{"compound": "La2FeRhO6", "space_group": "R-3", "method": "PBEsol", "formation enthalpy [eV per atom]": -2.37}
{"compound": "Ca2MgZn", "space_group": "P4/mmm", "method": "r2SCAN", "first-neighbor distance r(Ca–Mg) [Å]": 3.30, "first-neighbor distance r(Ca–Zn) [Å]": 3.30}
{"compound": "NiPt2In4", "space_group": "R-3m", "method": "r2SCAN", "formation enthalpy [eV per atom]": -0.40}
{"compound": "Li2RaMg(PO4)2", "space_group": "P-3", "method": "r2SCAN", "electron effective mass m* [m_e]": 0.47}
{"compound": "KSrVCl6", "space_group": "P-31c", "method": "r2SCAN+U+rVV10", "convex hull distance ΔE_hull [meV per atom]": 49, "ρ [g/cm³]": 2.49}
{"compound": "monoclinic BaBiO3", "space_group": "C2/m", "method": "HSE06 + spin-orbit coupling", "undoped Seebeck coefficient at 600 K [uV/K]": -171, "undoped Seebeck coefficient at 900 K [uV/K]": -119}
{"compound": "Lu2ScAlO6", "space_group": "C2/m", "system": "+3% uniaxial deformation along [010]", "method": "DD-r2SCANH", "calculated band gap [eV]": 6.56}
{"compound": "Cs8HfMo6O24", "space_group": "C2/m", "method": "r2SCAN", "bulk modulus divided by modulus of rigidity": 2.60, "longitudinal wave velocity [km s⁻¹]": 2.85, "transverse sound velocity [km s⁻¹]": 1.44, "Debye velocity [km s⁻¹]": 1.61, "θ_D [K]": 175, "minimum lattice thermal conductivity κ_min [W/(m K)]": 0.43}
{"compound": "Sn2GeF6", "space_group": "P-1", "method": "r2SCAN", "elastic constant C44 [GPa]": 5.8, "elastic constant C55 [GPa]": 7.6, "elastic constant C66 [GPa]": 11.1, "elastic constant C14 [GPa]": -0.9, "elastic constant C15 [GPa]": -3.2, "elastic constant C16 [GPa]": -0.2}
{"compound": "half-Heusler TiPtGe", "system": "(110)-plane biaxial strain: +3%", "method": "PET-MAD-S 1.6 (machine-learned potential)", "V/N [Å^3/atom]": 18.1}
{"compound": "TaSe2", "space_group": "P-6m2", "system": "free-standing 2D crystal, 4L", "method": "r2SCAN+D3(BJ)", "cleaving energy [J m⁻²]": 0.48}
{"compound": "La2CoInO6", "space_group": "P21/c", "method": "r2SCAN+U", "electron effective mass along [010] [m_e]": 1.3, "effective mass of electrons at an angle of 3° to the normal of the ab plane [m_e]": 1.3, "electron m* at 3° relative to the a axis [m_e]": 1.5}
{"compound": "CuMgAuSiTe4", "space_group": "I-4", "method": "AMSET without the carriers' screening of phonons (r2SCAN's bands fitted to HSE06's, with spin-orbit coupling)", "μ_p at 600 K from AMSET [cm²/(V s)]": 65, "AMSET power factor S²σ at optimal hole doping at 600 K [μW/(cm K²)]": 21.7, "AMSET thermopower at 600 K for 10¹⁹ cm⁻³ hole doping [uV/K]": 348, "maximum p-type thermoelectric figure of merit at 600 K (assumed κ_L)": 0.75, "hole mobility μ_h at 600 K along the second-highest-mobility axis (AMSET) [cm²/(V s)]": 64, "inverse hole lifetime due to polar phonons in the impurity-free crystal at 600 K [per ps]": 50.3}
{"compound": "Co3B7O13Br", "space_group": "F222", "method": "r2SCAN+U", "convex hull distance ΔE_hull [meV per atom]": 9, "ρ [g/cm³]": 4.07}
{"compound": "ZrTaNb", "space_group": "P3m1", "system": "(0001)-plane biaxial strain: -1.2%", "method": "r2SCAN", "relative change in the (0001) interplanar spacing [%]": 1.265}
{"compound": "ZrTi2Fe9", "space_group": "R-3m", "method": "r2SCAN", "local magnetic moment on Zr [μB]": -0.56, "local magnetic moment on Ti [μB]": -1.17}